Calculated properties

Within r2SCAN+rVV10, Hg1 Rb2 Sn1 Te4 [No. 121] is found to have a net moment of 0.00 μB per atom.
K4Au6S5 [P-62c] was studied in PBEsol, where its net moment equals 0.00 μB per atom.
Within r²SCAN, cesium hydride [No. 109] is found to have a net moment of 0.00 μB per atom.
Within r²SCAN, Cd1 Mg1 P4 Sn2 [No. 121] is found to have a net moment of 0.00 μB per atom.
Within r²SCAN, Au1 Ga2 In4 Pd2 [No. 12] is found to have a net moment of 0.00 μB per atom.
Au1 Dy1 In1 Pt1 [No. 166] was studied in PBE (remark: 4f moments left out), where its net moment equals 0.00 μB per atom.
Ga1 Na1 S2 [No. 15] was studied in vdW-DF3-opt2, where its net moment equals 0.00 μB per atom.
Within r²SCAN, NaCu3O2 [R-3m] is found to have a net moment of 0.00 μB per atom.